At the PET-OMAD, harmonic (on a structure that the potential relaxed and DFT didn't) level, GaBAs2 (I-42d) shows a ratio of the lowest phonon gap's upper edge to its lower (1 if there is no gap) by a learned potential of 1.95, a zero-point energy by a learned potential of 53.3 meV per atom, a vibrational entropy at 298 K by a learned potential of 98.8 J/(mol K) and a harmonic heat capacity at 298 K by a learned potential of 82.8 J/(mol K). At the PET-MAD, harmonic (on a structure that the potential relaxed and DFT didn't) level, BaCd2Tl2 (I4/mmm) (element: Ba) shows a ratio of the lowest phonon gap's upper edge to its lower (1 if there is no gap) by a learned potential of 1, a zero-point energy by a learned potential of 13.7 meV per atom, a vibrational entropy at 298 K by a learned potential of 266.5 J/(mol K), a harmonic heat capacity at 298 K by a learned potential of 123.0 J/(mol K), a mean frequency of Ba's vibrations by a learned potential of 66 cm⁻¹ and a root-mean-square displacement of Ba along one axis at 298 K by a learned potential of 0.125 Å. At the a learned potential, harmonic, on a structure that the potential relaxed and DFT didn't level, CsNa5S3 (P-3m1) shows a ratio of the lowest phonon gap's upper edge to its lower (1 if there is no gap) by a learned potential of 1, a zero-point energy by a learned potential of 29.8 meV per atom and a vibrational entropy at 298 K by a learned potential of 309.6 J/(mol K). At the PET-MAD, harmonic (on a structure that the potential relaxed and DFT didn't) level, RbGaO2 (Cmce) shows a ratio of the lowest phonon gap's upper edge to its lower (1 if there is no gap) by a learned potential of 1.24, a zero-point energy by a learned potential of 53.7 meV per atom, a vibrational entropy at 298 K by a learned potential of 112.4 J/(mol K) and a harmonic heat capacity at 298 K by a learned potential of 81.6 J/(mol K). According to a learned potential, harmonic, on a structure that the potential relaxed and DFT didn't, BaPd2As2 (P4/mmm) (element: Pd) has a ratio of the lowest phonon gap's upper edge to its lower (1 if there is no gap) by a learned potential of 1, a zero-point energy by a learned potential of 22.9 meV per atom, a vibrational entropy at 298 K by a learned potential of 207.0 J/(mol K), a mean frequency of Pd's vibrations by a learned potential of 109 cm⁻¹ and a root-mean-square displacement of Pd along one axis at 298 K by a learned potential of 0.112 Å. At the PET-MAD, harmonic (on a structure that the potential relaxed and DFT didn't) level, Ni5Al4As (P4/mmm) shows a ratio of the lowest phonon gap's upper edge to its lower (1 if there is no gap) by a learned potential of 1.26, a zero-point energy by a learned potential of 37.8 meV per atom, a vibrational entropy at 298 K by a learned potential of 298 J/(mol K) and a harmonic heat capacity at 298 K by a learned potential of 227 J/(mol K). At the a learned potential, harmonic, on a structure that the potential relaxed and DFT didn't level, LiScZn6 (Fm-3m) shows a ratio of the lowest phonon gap's upper edge to its lower (1 if there is no gap) by a learned potential of 1.56, a zero-point energy by a learned potential of 26.2 meV per atom and a vibrational entropy at 298 K by a learned potential of 311.2 J/(mol K). At the a learned potential, harmonic, on a structure that the potential relaxed and DFT didn't level, MgBH5 (P61) shows a ratio of the lowest phonon gap's upper edge to its lower (1 if there is no gap) by a learned potential of 1.29, a zero-point energy by a learned potential of 190.7 meV per atom and a vibrational entropy at 298 K by a learned potential of 83.3 J/(mol K). At the a learned potential, harmonic, on a structure that the potential relaxed and DFT didn't level, Cs2FeF5 (P4/mmm) shows a ratio of the lowest phonon gap's upper edge to its lower (1 if there is no gap) by a learned potential of 1.04, a zero-point energy by a learned potential of 40.3 meV per atom and a vibrational entropy at 298 K by a learned potential of 263.2 J/(mol K). At the a learned potential, harmonic, on a structure that the potential relaxed and DFT didn't level, Na5C2H3Cl5 (P2/m) shows a ratio of the lowest phonon gap's upper edge to its lower (1 if there is no gap) by a learned potential of 1.01, a zero-point energy by a learned potential of 102.9 meV per atom and a vibrational entropy at 298 K by a learned potential of 368 J/(mol K). At the a learned potential, harmonic, on a structure that the potential relaxed and DFT didn't level, PdPtGe2Se2 (P2_1) shows a ratio of the lowest phonon gap's upper edge to its lower (1 if there is no gap) by a learned potential of 1, a zero-point energy by a learned potential of 34.0 meV per atom and a vibrational entropy at 298 K by a learned potential of 184.2 J/(mol K). At the a learned potential, harmonic, on a structure that the potential relaxed and DFT didn't level, NaCa2N (R-3m) shows a ratio of the lowest phonon gap's upper edge to its lower (1 if there is no gap) by a learned potential of 1, a zero-point energy by a learned potential of 39.3 meV per atom and a vibrational entropy at 298 K by a learned potential of 120.0 J/(mol K). At the PET-OMAD, harmonic (on a structure that the potential relaxed and DFT didn't) level, MgZnNF (Pmc21) (element: Zn) shows a ratio of the lowest phonon gap's upper edge to its lower (1 if there is no gap) by a learned potential of 1.18, a zero-point energy by a learned potential of 61.4 meV per atom, a vibrational entropy at 298 K by a learned potential of 96.0 J/(mol K), a harmonic heat capacity at 298 K by a learned potential of 78.0 J/(mol K) and a mean frequency of Zn's vibrations by a learned potential of 179 cm⁻¹. According to a learned potential, harmonic, on a structure that the potential relaxed and DFT didn't, Cs6PdAu4H18 (I4/mmm) has a ratio of the lowest phonon gap's upper edge to its lower (1 if there is no gap) by a learned potential of 2.9, a zero-point energy by a learned potential of 127.5 meV per atom and a vibrational entropy at 298 K by a learned potential of 737 J/(mol K). At the PET-MAD, harmonic (on a structure that the potential relaxed and DFT didn't) level, InPb3 (Pm-3m) shows a ratio of the lowest phonon gap's upper edge to its lower (1 if there is no gap) by a learned potential of 1, a zero-point energy by a learned potential of 8.7 meV per atom, a vibrational entropy at 298 K by a learned potential of 256.0 J/(mol K) and a harmonic heat capacity at 298 K by a learned potential of 99.2 J/(mol K). According to a learned potential, harmonic, on a structure that the potential relaxed and DFT didn't, GdCo2NiB2 (Cmmm) has a ratio of the lowest phonon gap's upper edge to its lower (1 if there is no gap) by a learned potential of 1.03, a zero-point energy by a learned potential of 52.9 meV per atom and a vibrational entropy at 298 K by a learned potential of 141.0 J/(mol K). At the a learned potential, harmonic, on a structure that the potential relaxed and DFT didn't level, GdOF (Pnma) shows a ratio of the lowest phonon gap's upper edge to its lower (1 if there is no gap) by a learned potential of 1.03, a zero-point energy by a learned potential of 50.7 meV per atom and a vibrational entropy at 298 K by a learned potential of 74.7 J/(mol K). According to a learned potential, harmonic, on a structure that the potential relaxed and DFT didn't, InAlO3 (R3m) has a ratio of the lowest phonon gap's upper edge to its lower (1 if there is no gap) by a learned potential of 1, a zero-point energy by a learned potential of 78.0 meV per atom and a vibrational entropy at 298 K by a learned potential of 74.5 J/(mol K). At the PET-MAD, harmonic, on a structure that the potential relaxed and DFT didn't level, In2S3 (Cm) (element: In) shows a ratio of the lowest phonon gap's upper edge to its lower (1 if there is no gap) by a learned potential of 1.03, a zero-point energy by a learned potential of 35.3 meV per atom, a vibrational entropy at 298 K by a learned potential of 170.5 J/(mol K), a mean frequency of In's vibrations by a learned potential of 121 cm⁻¹ and a mean force constant of In by a learned potential of 154 N/m. Experiment gives In2S3 (I41/amd) a standard entropy of 39.1 cal/(mol K) (298 K). According to a learned potential, harmonic, on a structure that the potential relaxed and DFT didn't, CsBaAu4 (P6/mmm) (element: Au) has a ratio of the lowest phonon gap's upper edge to its lower (1 if there is no gap) by a learned potential of 1, a zero-point energy by a learned potential of 13.4 meV per atom, a vibrational entropy at 298 K by a learned potential of 324.0 J/(mol K), a mean frequency of Au's vibrations by a learned potential of 70 cm⁻¹ and a root-mean-square displacement of Au along one axis at 298 K by a learned potential of 0.128 Å. According to a learned potential, harmonic, on a structure that the potential relaxed and DFT didn't, NaLi3Zr2F12 (I4_1/acd) (element: Na) has a ratio of the lowest phonon gap's upper edge to its lower (1 if there is no gap) by a learned potential of 1.4, a zero-point energy by a learned potential of 54.5 meV per atom, a vibrational entropy at 298 K by a learned potential of 457 J/(mol K), a mean frequency of Na's vibrations by a learned potential of 144 cm⁻¹ and a root-mean-square displacement of Na along one axis at 298 K by a learned potential of 0.179 Å. According to PET-OMAD, harmonic (on a structure that the potential relaxed and DFT didn't), KInGeTe4 (I222) (element: In) has a ratio of the lowest phonon gap's upper edge to its lower (1 if there is no gap) by a learned potential of 1.06, a zero-point energy by a learned potential of 19.4 meV per atom, a vibrational entropy at 298 K by a learned potential of 336.7 J/(mol K), a harmonic heat capacity at 298 K by a learned potential of 169.4 J/(mol K), a mean frequency of In's vibrations by a learned potential of 113 cm⁻¹ and a root-mean-square displacement of In along one axis at 298 K by a learned potential of 0.173 Å. According to PET-MAD, harmonic (on a structure that the potential relaxed and DFT didn't), Zr2Ti2MoCu (P4/mmm) has a ratio of the lowest phonon gap's upper edge to its lower (1 if there is no gap) by a learned potential of 1.11, a zero-point energy by a learned potential of 28.0 meV per atom, a vibrational entropy at 298 K by a learned potential of 213.6 J/(mol K) and a harmonic heat capacity at 298 K by a learned potential of 142.2 J/(mol K). According to PET-MAD, harmonic (on a structure that the potential relaxed and DFT didn't), CsSiBr3 (R3m) has a ratio of the lowest phonon gap's upper edge to its lower (1 if there is no gap) by a learned potential of 1.19, a zero-point energy by a learned potential of 19.3 meV per atom, a vibrational entropy at 298 K by a learned potential of 261.5 J/(mol K) and a harmonic heat capacity at 298 K by a learned potential of 120.0 J/(mol K). At the a learned potential, harmonic, on a structure that the potential relaxed and DFT didn't level, NaCu3In5 (P6/mmm) (element: Na) shows a ratio of the lowest phonon gap's upper edge to its lower (1 if there is no gap) by a learned potential of 1, a zero-point energy by a learned potential of 20.8 meV per atom, a vibrational entropy at 298 K by a learned potential of 391.5 J/(mol K), a mean frequency of Na's vibrations by a learned potential of 126 cm⁻¹ and a root-mean-square displacement of Na along one axis at 298 K by a learned potential of 0.167 Å. According to PET-MAD, harmonic, on a structure that the potential relaxed and DFT didn't, LaRu4Sn2 (I4/mcm) (element: Sn) has a ratio of the lowest phonon gap's upper edge to its lower (1 if there is no gap) by a learned potential of 1.03, a zero-point energy by a learned potential of 25.0 meV per atom, a vibrational entropy at 298 K by a learned potential of 274.4 J/(mol K), a mean frequency of Sn's vibrations by a learned potential of 135 cm⁻¹, a mean force constant of Sn by a learned potential of 161 N/m and a root-mean-square displacement of Sn along one axis at 0 K by a learned potential of 0.038 Å. According to PET-MAD, harmonic, on a structure that the potential relaxed and DFT didn't, SrAcTl2 (Amm2) has a ratio of the lowest phonon gap's upper edge to its lower (1 if there is no gap) by a learned potential of 1, a zero-point energy by a learned potential of 12.9 meV per atom and a vibrational entropy at 298 K by a learned potential of 216.4 J/(mol K). At the a learned potential, harmonic, on a structure that the potential relaxed and DFT didn't level, YBO3 (C2/c) shows a ratio of the lowest phonon gap's upper edge to its lower (1 if there is no gap) by a learned potential of 1.03, a zero-point energy by a learned potential of 97.9 meV per atom and a vibrational entropy at 298 K by a learned potential of 66.5 J/(mol K). At the a learned potential, harmonic, on a structure that the potential relaxed and DFT didn't level, Rb3PbSc2O4 (P1) shows a ratio of the lowest phonon gap's upper edge to its lower (1 if there is no gap) by a learned potential of 1, a zero-point energy by a learned potential of 46.8 meV per atom and a vibrational entropy at 298 K by a learned potential of 312 J/(mol K). At the PET-OMat, harmonic (on a structure that the potential relaxed and DFT didn't) level, Li3NiNCl (Imm2) shows a ratio of the lowest phonon gap's upper edge to its lower (1 if there is no gap) by a learned potential of 1.48, a zero-point energy by a learned potential of 58.0 meV per atom, a vibrational entropy at 298 K by a learned potential of 138.0 J/(mol K) and a harmonic heat capacity at 298 K by a learned potential of 121.2 J/(mol K). At the PET-MAD, harmonic (on a structure that the potential relaxed and DFT didn't) level, RuP2 (Pnnm) shows a ratio of the lowest phonon gap's upper edge to its lower (1 if there is no gap) by a learned potential of 1, a zero-point energy by a learned potential of 49.8 meV per atom, a vibrational entropy at 298 K by a learned potential of 66.0 J/(mol K) and a harmonic heat capacity at 298 K by a learned potential of 64.5 J/(mol K). At the a learned potential, harmonic, on a structure that the potential relaxed and DFT didn't level, HfPdAu2 (Pmmn) (element: Au) shows a ratio of the lowest phonon gap's upper edge to its lower (1 if there is no gap) by a learned potential of 1, a zero-point energy by a learned potential of 21.7 meV per atom, a vibrational entropy at 298 K by a learned potential of 163.6 J/(mol K), a mean frequency of Au's vibrations by a learned potential of 107 cm⁻¹ and a root-mean-square displacement of Au along one axis at 298 K by a learned potential of 0.071 Å.